monoclinic SmZrF7 (P21/c, #14) was studied in DFT-r2SCAN, where its principal EFG component V_zz at the Zr site equals -1.32 ×10²¹ V/m², its η_Q(Zr) equals 0.34, its magnitude of the Zr quadrupole coupling constant equals 5.63 MHz and its highest nuclear quadrupole resonance frequency of zirconium equals 1.65 MHz. rhombohedral CdSb2I2 (R-3m, #166) was studied in r2SCAN+D4, where its calculated energy gap equals 0.91 eV. tetragonal La2YMg5 (I4/mmm, #139) was studied in DFT-r2SCAN, where its logarithmic volume derivative of the magnetic moment equals 3.17 and its bulk modulus equals 36.4 GPa. Within r2SCAN+rVV10, the (02-21) rhombohedral RhTe6Br3 surface (R-3c, #167) (terminated by 2 Te over Te) is found to have a surface energy of 0.41 J/m². orthorhombic YSc2NpO8 (Cmmm, #65) was studied in r2SCAN shifted to the HSE06 gap, where its index of refraction for a-polarized light (589 nm) equals 2.17, its refractive index n_b at 589 nm equals 2.27 and its real part of the refractive index for E ∥ c at 589 nm equals 2.29. Within DFT-r2SCAN, tetragonal SrNiGaGe2 (I-4m2, #119) is found to have an average atomic basin volume of strontium from Bader analysis of 18.0 Å3, an average atomic basin volume of nickel from Bader analysis of 16.0 Å3, an average atomic basin volume of gallium from Bader analysis of 16.4 Å3 and an average atomic basin volume of germanium from Bader analysis of 21.9 Å3. tetragonal Eu4Bi2O (I4/mmm, #139) was studied in r2SCAN+rVV10, where its elastic stiffness constant C11 equals 99.5 GPa, its elastic stiffness constant C12 equals 24.4 GPa, its elastic stiffness constant C13 equals 24.3 GPa, its elastic stiffness constant C33 equals 86.3 GPa, its elastic stiffness constant C44 equals 22.0 GPa and its elastic stiffness constant C66 equals 37.4 GPa. Within DFT-r2SCAN, the (110) orthorhombic Mg2ZnSeS2 surface (Cmc21, #36) (terminated by MgZnSeS over Mg2S2) is found to have a surface relaxation Δz of the outer Zn atoms (relative to the slab center, outward positive) of -0.43 Å, a surface relaxation Δz of the outer S atoms (relative to the slab center, outward positive) of 0.06 Å, a surface relaxation Δz of the outer Mg atoms (relative to the slab center, outward positive) of -0.37 Å and a surface relaxation Δz of the outer Se atoms (relative to the slab center, outward positive) of 0.15 Å. Within r2SCAN+SOC, PtTeBr2 (P-1) is found to have a SOC-corrected r2SCAN band gap of 0.80 eV. monoclinic CsZnInAs2 (C2/m, #12) was studied in r2SCAN+rVV10 shifted to the HSE06 gap, where its calculated absorption edge offset above E_g equals 0.14 eV, its absorption threshold for vertical transitions at α = 10 μm⁻¹ equals 2.33 eV, its α_dir(589 nm) equals 7.2 per μm and its ideal PCE at 0.5 μm absorber thickness (direct transitions only) equals 28.3 %. monoclinic Ca3RhBi3 (C2/m, #12) was studied in r2SCAN+rVV10, where its volume per atom equals 28.0 Å^3/atom. rhombohedral Sc2SnP (R-3m, #166) was studied in SevenNet-0 (machine-learned potential), where its B_0 equals 91 GPa. tetragonal SrMg4In4 (P42/nmc, #137) was studied in DFT-r2SCAN, where its N(E_F) equals 0.34 per eV per atom. Electrons in PtBe5 (F-43m) was studied in r2SCAN+SOC (remark: The undoped crystal's own electrons and holes change the coefficient by 10 μV/K or more up to 10¹⁹ per cm³ at 300 K, up to 10²⁰ at 600 K and up to 10²¹ at 900 K, and the second set's often at heavier doping and lower temperature too. Those values, of which some even have their sign reversed, hang on the gap, and on giving electrons and holes the same relaxation time. HSE06 gives these bands a gap of 0.31 eV), where its 900 K Seebeck coefficient when doped to 1e+18 carriers per cubic centimeter equals 79 μV K⁻¹, its 900 K Seebeck coefficient when doped to 1e+19 carriers per cubic centimeter equals 73 μV K⁻¹, its 900 K Seebeck coefficient when doped to 1e+20 carriers per cubic centimeter equals 14 μV K⁻¹ and its 900 K Seebeck coefficient when doped to 1e+21 carriers per cubic centimeter equals -151 μV K⁻¹. orthorhombic Sc3Co4Si4 (Immm, #71) was studied in DFT-r2SCAN, where its calculated density equals 5.14 g/cm³. monoclinic ordered Mg0.2Zn0.8Se0.4S0.2Te0.4 (Cm, #8) was studied in r2SCAN+D3(BJ) (remark: doubtful: it includes the strain energy of another functional's geometry), where its E_f equals -0.84 eV per atom.